When A15 Mo3Ga (Pm-3n) is calculated with DFT (r2SCAN), the unit cell volume (Z = 2) is 120.8 Å³.

When CaYCu2Si4 (Amm2) is calculated with DFT (r2SCAN), the unit cell volume (Z = 2) is 273.8 Å³.

When FeSbAs (Pmn21) is calculated with SevenNet-l3i5 (machine-learned potential), the unit cell volume (Z = 2) is 106.0 Å³ and the volume per atom is 17.67 Å³.

We ran LAK on Ca2Pd2Al4SiGe (Amm2) and found that its unit cell volume is 380.8 Å³, its number of formula units Z is 2 and its volume per atom is 19.04 Å³.